Calculated properties

Calculations on Ca2Au2Bi intermetallic in P4/mbm with r2SCAN+rVV10 yield a real relative permittivity (n² − k²) at 633 nm of -2.5 and an imaginary permittivity ε″ at 633 nm of 24.

With r2SCAN+rVV10 with HSE06 band edges, we obtain for the Mo_Ta defect in TaI2Cl3 in P-1 (μ_i fixed by the host's decomposition phases) a defect formation enthalpy with the Fermi energy at midgap of 1.96 eV.

Calculations on the barium zinc oxide BaZn2O3 in Immm with DFT (PBEsol) yield a lowest optical phonon frequency at Γ (imaginary shown as negative) of 85.67 cm-1, a direction-averaged optical dielectric constant of 4.862 and a mean long-wavelength refractive index of 2.205.

Calculations on Zr2Co3Sn intermetallic in P63/mmc with r2SCAN meta-GGA yield a per-atom electron population of the occupied Sn(5p) states of 3.3 and an occupied Sn 5p band center relative to the Fermi level of -3.59 eV.

With DFT (PBEsol), we obtain for the scandium telluride Sc2Te in I4/mmm ((001)-plane biaxial strain: -3%) an electronic DOS in a window of about ±0.2 eV centered on the Fermi energy of 0.810 states/eV per atom, a strain energy of 18.20 meV/atom and an average in-plane stress (tensile positive) of -4.789 GPa.

Calculations on electrons in enargite Cu3AsS4 with r2SCAN + SOC (remark: The undoped crystal's own electrons and holes change the coefficient by 10 μV/K or more up to 10¹⁸ per cm³ at 300 K, up to 10¹⁹ at 600 K and up to 10²⁰ at 900 K, and the second set's often at heavier doping and lower temperature too. Those values hang on the gap, and on giving electrons and holes the same relaxation time. r2SCAN usually makes a gap too narrow. HSE06 gives these bands a gap of 0.94 eV) yield a max. power factor/τ (Seebeck magnitude ≥ 100 μV/K, T = 300 K) of 8.8 ×10¹⁰ W/(m K² s).

With r2SCAN + SOC, we obtain for Cs2Th(SH)2S2 in P-1 a spin splitting of the valence band of 0.00 meV, a linear spin-splitting coefficient for holes of 0.00 eV Å, a spin splitting of the conduction band of 0.00 meV and a conduction-band spin-splitting coefficient α of 0.00 eV Å.

With HSE06 + SOC, we obtain for holes in strontium bismuth arsenide Sr3BiAs in Pmmn a Seebeck coefficient at room temperature and a carrier concentration of 1e+18 cm⁻³ of 469 uV/K, a Seebeck coefficient at room temperature and a carrier concentration of 1e+19 cm⁻³ of 274 uV/K, a Seebeck coefficient at room temperature and a carrier concentration of 1e+20 cm⁻³ of 99 uV/K and a Seebeck coefficient at room temperature and a carrier concentration of 1e+21 cm⁻³ of 48 uV/K.

With r2SCAN with HSE06 band edges, we obtain for Si on B's site in NaBH4 in P42/nmc (in equilibrium with the phases into which the crystal would decompose) a charge-state +1 formation energy (E_F at the VB maximum) of -2.12 eV, a charge-state 0 formation energy (E_F at the VB maximum) of 3.03 eV and a charge-state -1 formation energy (E_F at the VB maximum) of 8.18 eV.

Calculations on CaCuAg intermetallic in P-6m2 with r2SCAN meta-GGA yield a R at λ = 450 nm of 54 %, a R at λ = 550 nm of 69 %, a R at λ = 633 nm of 66 % and a R at λ = 650 nm of 65 %.

With SevenNet-0 (machine-learned potential), we obtain for the barium strontium hafnium oxide Ba2SrHf3O9 in P4/mmm a formation energy of -3.41 eV per atom.

With HSE06 hybrid DFT, we obtain for the Sc_Y defect in a-Y0.4O0.6 (remark: this method missed its lab check; a learned potential made the glass; only 3 of 6 sites gave a value) a standard deviation over sites of the vertical charge transition level above the VBM, charge +1 to 0 of 0.33 eV.